[DFT-r2SCAN] Ta8Au (I4/mmm): mean Bader charge on tantalum atoms = 0.20 e, mean Bader charge on gold atoms = -1.58 e
[DFT-r2SCAN] K6LiFe24S26Cl (Pmm2): TC = 439 K, magnetic transition temperature from mean-field theory (MFT) = 1400 K, TCW = -122 K
[r2SCAN+U] MnAg3O4 (C2/c): TCW = 16 K
[DFT (LDA)] Cu3AgRu2 (Amm2), uniaxially strained by +3% along [001]: density of states N(E) averaged over approximately EF ± 0.2 eV = 1.132 states/eV per atom
[DFT-r2SCAN] WSc6Sb2 (P-62m): ε2^inter(3 eV) = 14, ε2^inter(5 eV) = 7.3
[DFT (LDA)] O3-TiNaO2(10-17) slab: E_surf = 1.0 J m-2
[rev-vdW-DF2] tetrachlorodiphosphine (P-1): cell volume per atom = 27 A^3/atom
[DFT (LDA)] In3AlZnCdO8 (R3m) (remark: doubtful: the cell and its end members may not have kept one structure): alloy formation enthalpy from the R3m parent compounds CdZnIn4O8 and CdZnAl4O8 = 78.06 meV/atom
[DFT-r2SCAN] Li4Zn(PO4)2 (P21/c): pressure coefficient of the band gap dE_g/dP = 56.2 meV/GPa, calculated volume deformation potential of the band gap aV = -3.66 eV, calculated V(∂Eg^dir/∂V) = -3.66 eV, B = 65.2 GPa
[DFT-r2SCAN] SnSc (Pnma): ε2^inter(0.5 eV) = 26, ε2^inter(0.75 eV) = 42, ε2^inter(1 eV) = 22, ε2^inter(1.25 eV) = 14, ε2^inter(1.5 eV) = 16, ε2^inter(2 eV) = 17
[r2SCAN+rVV10] Y8PdTe4Se3 (R-3m): ε2^inter(0.5 eV) = 43, ε2^inter(0.75 eV) = 38, ε2^inter(1 eV) = 23, ε2^inter(1.25 eV) = 12, ε2^inter(1.5 eV) = 9.2, ε2^inter(2 eV) = 6.1
[DFT-HSE06] SnCa2Sr4GeTe8 (C2/m): calculated band gap = 2.2 eV
[HSE06 + SOC] rock-salt GeSe (Fm-3m), holes: peak thermoelectric power factor per relaxation time at 300 K = 9.2 ×10¹⁰ W/(m K² s), peak thermoelectric power factor per relaxation time at 600 K = 60 ×10¹⁰ W/(m K² s), peak thermoelectric power factor per relaxation time at 900 K = 130 ×10¹⁰ W/(m K² s)
[mBEEF] InAlPAs (P2221): enthalpy of formation = -0.5 eV atom⁻¹
[DFT-r2SCAN] WFeRuIr (Pmmm): electric field gradient Vzz at W = 5.10 ×10²¹ V/m², electric field gradient Vzz at Fe = 5.40 ×10²¹ V/m², Fe-site field-gradient asymmetry parameter = 0.40, electric field gradient Vzz at Ru = 4.83 ×10²¹ V/m², Ru-site field-gradient asymmetry parameter = 0.20
[DFT-r2SCAN] Sn2Al2La5 (Cmce): density of states at the Fermi level with spin-orbit coupling = 0.67 per eV per atom